First-principles data

| Crystal | Space group | Functional | Result |
|---|---|---|---|
| Cd3Os4Si3 | #12 | r2SCAN | conventional cell volume 303.4 Å³; number of atoms in the cell 20 |
| InScN2 | #160 | r2SCAN | unit cell volume (hexagonal axes) 179.9 Å³; number of formula units Z 3 |
| YMgSi | P63/mmc | r2SCAN | cell volume 261.1 Å³; number of formula units Z 4; volume per atom 21.76 Å³ |
| LaCu4In2 | I4/mmm | r²SCAN+SOC | unit-cell volume 249.1 Å³; number of formula units Z 2 |
| Nb3HfSi3Ge | #6 | LAK | volume of the unit cell 131.4 Å³; number of formula units Z 1 |
| Sc2HfSnC | P4/mmm | r2SCAN | cell volume V 91.49 Å³; number of atoms in the cell 5 |
| NpNaK2Br6 | #14 | r²SCAN+U | volume of the unit cell (Z = 2) 687.4 Å³ |
| BaP2 | #14 | r2SCAN | conventional cell volume (Z = 6) 489.4 Å³ |